Calculated properties

Crystal  Space group  Method  Magnetic moment [μB/formula unit]
Ni₂SiO₄  Cmmm  r2SCAN+U  0.00